DFT results

Within r2SCAN meta-GGA, Mg2Pt9Zn (P4/mmm) is found to have an E above hull of 0.0 meV atom⁻¹, a cohesive energy of the solid of 5.21 eV/atom, a density of states at the Fermi level of 0.92 per eV per atom, an unenhanced Sommerfeld coefficient γ of 26.0 mJ/(mol K²), a mass density of 17.21 g/cm^3 and a formation enthalpy with spin-orbit coupling of -0.510 eV/atom.
Ti11Au4Zn9 (Cmmm) was studied in r2SCAN meta-GGA, where its E above hull equals 63 meV atom⁻¹, its cohesive energy of the solid equals 3.56 eV/atom, its density of states at the Fermi level equals 0.50 per eV per atom, its unenhanced Sommerfeld coefficient γ equals 28.3 mJ/(mol K²), its mass density equals 8.21 g/cm^3 and its formation enthalpy with spin-orbit coupling equals -0.306 eV/atom.
Within r2SCAN meta-GGA, Al5PdRu4 (P4/mmm) is found to have an E above hull of 24 meV atom⁻¹, a cohesive energy of the solid of 5.51 eV/atom, a density of states at the Fermi level of 0.61 per eV per atom, an unenhanced Sommerfeld coefficient γ of 14.5 mJ/(mol K²) and a mass density of 7.98 g/cm^3.
In3Ti6Zn (P21/m) was studied in r2SCAN meta-GGA, where its E above hull equals 41 meV atom⁻¹, its cohesive energy of the solid equals 3.89 eV/atom, its density of states at the Fermi level equals 0.43 per eV per atom, its unenhanced Sommerfeld coefficient γ equals 10.1 mJ/(mol K²) and its mass density equals 6.35 g/cm^3.
Within r2SCAN meta-GGA, Fe4PdPt3 (Pmmm) is found to have an E above hull of 3 meV atom⁻¹, a cohesive energy of the solid of 5.26 eV/atom, a density of states at the Fermi level of 0.62 per eV per atom, an unenhanced Sommerfeld coefficient γ of 11.68 mJ/(mol K²), a mass density of 13.7 g/cm^3 and a formation enthalpy with spin-orbit coupling of -0.277 eV/atom.
MnNb6Rh (I4/mmm) was studied in r2SCAN meta-GGA, where its E above hull equals 73 meV atom⁻¹, its cohesive energy of the solid equals 6.01 eV/atom, its density of states at the Fermi level equals 0.62 per eV per atom, its unenhanced Sommerfeld coefficient γ equals 11.60 mJ/(mol K²) and its mass density equals 8.79 g/cm^3.
BiLa3Rh8 (R3m) was studied in r2SCAN meta-GGA, where its E above hull equals 51 meV atom⁻¹, its cohesive energy of the solid equals 5.34 eV/atom, its density of states at the Fermi level equals 0.55 per eV per atom, its unenhanced Sommerfeld coefficient γ equals 15.6 mJ/(mol K²), its mass density equals 10.81 g/cm^3 and its formation enthalpy with spin-orbit coupling equals -0.528 eV/atom.
Within r2SCAN meta-GGA, Ti5VZn4 (P4/mmm) is found to have an E above hull of 16 meV atom⁻¹, a cohesive energy of the solid of 3.60 eV/atom, a density of states at the Fermi level of 0.42 per eV per atom, an unenhanced Sommerfeld coefficient γ of 9.9 mJ/(mol K²) and a mass density of 5.95 g/cm^3.
AlLaPd (Pnma) was studied in r2SCAN meta-GGA, where its E above hull equals 0.0 meV atom⁻¹, its cohesive energy of the solid equals 4.71 eV/atom, its density of states at the Fermi level equals 0.30 per eV per atom, its unenhanced Sommerfeld coefficient γ equals 2.16 mJ/(mol K²) and its mass density equals 6.85 g/cm^3.
AlNbPd5 (P4/mmm) was studied in r2SCAN meta-GGA, where its E above hull equals 57 meV atom⁻¹, its cohesive energy of the solid equals 4.91 eV/atom, its density of states at the Fermi level equals 0.25 per eV per atom, its unenhanced Sommerfeld coefficient γ equals 4.20 mJ/(mol K²) and its mass density equals 9.93 g/cm^3.
Sr4Ag2Zn (R-3m) was studied in r2SCAN meta-GGA, where its E above hull equals 68 meV atom⁻¹, its cohesive energy of the solid equals 2.21 eV/atom, its density of states at the Fermi level equals 0.81 per eV per atom, its unenhanced Sommerfeld coefficient γ equals 13.44 mJ/(mol K²) and its mass density equals 4.44 g/cm^3.
Cu3Hf2Pd (P4mm) was studied in r2SCAN meta-GGA, where its E above hull equals 26 meV atom⁻¹, its cohesive energy of the solid equals 5.09 eV/atom, its density of states at the Fermi level equals 0.33 per eV per atom, its unenhanced Sommerfeld coefficient γ equals 4.68 mJ/(mol K²), its mass density equals 11.74 g/cm^3 and its formation enthalpy with spin-orbit coupling equals -0.337 eV/atom.
Within r²SCAN+rVV10, BaGaIrSr (R3m) is found to have an E above hull of 4 meV atom⁻¹, a cohesive energy of the solid of 4.15 eV/atom, a density of states at the Fermi level of 0.57 per eV per atom, an unenhanced Sommerfeld coefficient γ of 5.36 mJ/(mol K²), a mass density of 5.89 g/cm^3 and a formation enthalpy with spin-orbit coupling of -0.437 eV/atom.
MgPrSn (Pnma) was studied in r2SCAN meta-GGA, where its E above hull equals 22 meV atom⁻¹, its density of states at the Fermi level equals 0.45 per eV per atom, its unenhanced Sommerfeld coefficient γ equals 3.21 mJ/(mol K²), its mass density equals 5.72 g/cm^3, its total magnetization excluding 4f moments equals 0.67 μB per formula unit and its formation enthalpy with spin-orbit coupling equals -0.679 eV/atom.
Within r2SCAN meta-GGA, Ta5VC6 (C2/m) is found to have an E above hull of 19 meV atom⁻¹, a cohesive energy of the solid of 8.17 eV/atom, a density of states at the Fermi level of 0.30 per eV per atom, an unenhanced Sommerfeld coefficient γ of 8.4 mJ/(mol K²), a mass density of 13.09 g/cm^3 and a formation enthalpy with spin-orbit coupling of -0.649 eV/atom.
Within r2SCAN meta-GGA, AlGa2Hf3NiRh2 (Amm2) is found to have an E above hull of 22 meV atom⁻¹, a cohesive energy of the solid of 5.70 eV/atom, a density of states at the Fermi level of 0.53 per eV per atom, an unenhanced Sommerfeld coefficient γ of 11.34 mJ/(mol K²), a mass density of 11.02 g/cm^3 and a formation enthalpy with spin-orbit coupling of -0.824 eV/atom.
Within r2SCAN meta-GGA, AlPtZn2 (P63/mmc) is found to have an E above hull of 37 meV atom⁻¹, a cohesive energy of the solid of 3.63 eV/atom, a density of states at the Fermi level of 0.21 per eV per atom, an unenhanced Sommerfeld coefficient γ of 2.00 mJ/(mol K²), a mass density of 9.48 g/cm^3 and a formation enthalpy with spin-orbit coupling of -0.571 eV/atom.
GeNi3Ta2 (P63/mmc) was studied in r2SCAN meta-GGA, where its E above hull equals 27 meV atom⁻¹, its cohesive energy of the solid equals 5.99 eV/atom, its density of states at the Fermi level equals 0.51 per eV per atom, its unenhanced Sommerfeld coefficient γ equals 7.26 mJ/(mol K²), its mass density equals 12.8 g/cm^3 and its formation enthalpy with spin-orbit coupling equals -0.366 eV/atom.
Within r²SCAN+rVV10, KCe2S6 (Immm) is found to have an E above hull of 0.0 meV atom⁻¹, a cohesive energy of the solid of 4.84 eV/atom, a density of states at the Fermi level of 0.52 per eV per atom, an unenhanced Sommerfeld coefficient γ of 10.98 mJ/(mol K²) and a mass density of 3.77 g/cm^3.
BIrZn (P21/m) was studied in r2SCAN meta-GGA, where its E above hull equals 33 meV atom⁻¹, its cohesive energy of the solid equals 5.21 eV/atom, its density of states at the Fermi level equals 0.31 per eV per atom, its unenhanced Sommerfeld coefficient γ equals 2.16 mJ/(mol K²), its mass density equals 12.52 g/cm^3 and its formation enthalpy with spin-orbit coupling equals -0.272 eV/atom.
Within r2SCAN meta-GGA, PdCu5Si2 (Immm) is found to have an E above hull of 79 meV atom⁻¹, a cohesive energy of the solid of 4.23 eV/atom, a density of states at the Fermi level of 0.29 per eV per atom, an unenhanced Sommerfeld coefficient γ of 5.52 mJ/(mol K²) and a mass density of 8.14 g/cm^3.
CuInMg6 (I4/mmm) was studied in r2SCAN meta-GGA, where its E above hull equals 86 meV atom⁻¹, its cohesive energy of the solid equals 2.07 eV/atom, its density of states at the Fermi level equals 0.36 per eV per atom, its unenhanced Sommerfeld coefficient γ equals 6.80 mJ/(mol K²) and its mass density equals 3.25 g/cm^3.
Within r2SCAN meta-GGA, HfRh4ScSi2 (Amm2) is found to have an E above hull of 48 meV atom⁻¹, a cohesive energy of the solid of 6.21 eV/atom, a density of states at the Fermi level of 0.39 per eV per atom, an unenhanced Sommerfeld coefficient γ of 7.36 mJ/(mol K²), a mass density of 9.56 g/cm^3 and a formation enthalpy with spin-orbit coupling of -1.027 eV/atom.
Within r²SCAN+U, TlCr2OsO8 (Cmmm) is found to have an E above hull of 110 meV atom⁻¹, a density of states at the Fermi level of 0.31 per eV per atom, an unenhanced Sommerfeld coefficient γ of 8.6 mJ/(mol K²), a mass density of 7.84 g/cm^3 and a formation enthalpy with spin-orbit coupling of -1.521 eV/atom.